Simulation summary

Li2PdF6 (No. 162) was studied in r²SCAN, where its cell volume V equals 91.71 Å³ and its number of formula units Z equals 1. CuAuCdSnTe4 (No. 82) was studied in LDA, where its cell volume V equals 475.2 Å³, its number of formula units Z equals 2 and its volume per atom equals 29.70 Å³. TiGe (No. 11) was studied in PET-MAD-S 1.6 (machine-learned potential), where its cell volume V (4 atoms) equals 64.23 Å³. Within r²SCAN+D3(BJ), PrBr3 (No. 63) is found to have a cell volume V (Z = 4) of 479.1 Å³. ordered In0.5Ga0.5Se0.5Te0.5 (No. 160) was studied in PBE+D4, where its cell volume V (hexagonal axes) equals 354.1 Å³ and its number of atoms in the cell equals 12. Li2CuO2 (No. 12) was studied in SevenNet-0 (machine-learned potential), where its cell volume V (Z = 4) equals 211.8 Å³ and its volume per atom equals 10.59 Å³. Within optB86b-vdW, MoSiGe (P3212) is found to have a cell volume V of 129.8 Å³ and a number of formula units Z of 3. Within r²SCAN, ScZr9Al2 (No. 123) is found to have a cell volume V (Z = 1) of 262.1 Å³. ScTaAl2 (No. 31) was studied in PET-OMat-S (machine-learned potential), where its cell volume V equals 150.2 Å³, its number of formula units Z equals 2 and its volume per atom equals 18.77 Å³. Within PBEsol, MoPt2 (I4/mmm) is found to have a cell volume V (Z = 2) of 91.34 Å³. Within PET-MAD-S 1.6 (machine-learned potential), double perovskite Ba2CaMoO6 is found to have a cell volume V (40 atoms) of 589.3 Å³. TaMo3Ru10Co2 (No. 139) was studied in PBEsol, where its cell volume V equals 432.5 Å³ and its number of atoms in the cell equals 32. Within r²SCAN, Nb3Ir (No. 223) is found to have a cell volume V (Z = 2) of 136.3 Å³ and a volume per atom of 17.04 Å³. Within PET-OMat-S (machine-learned potential), InAuS (R-3m) is found to have a cell volume V (hexagonal axes) of 946.1 Å³ and a number of atoms in the cell of 36. W2As3 (C2/m) was studied in rSCAN, where its cell volume V equals 347.2 Å³ and its number of formula units Z equals 4. Al2InGaSe2S2 (P1) was studied in PET-OMat-S+D3(BJ) (machine-learned potential) (remark: doubtful: it relaxed to a cell whose proportions differ from the given one's by over 8%), where its cell volume V equals 575.2 Å³ and its number of formula units Z equals 3.